{"formula": "ceria (CeO2)", "sg": "Fm-3m", "xc": "derived from HSE06, and from the study of self-trapping (r2SCAN, with the carrier's self-interaction removed)", "theoretical band gap E_g less the depth of the STH state [eV]": 2.76}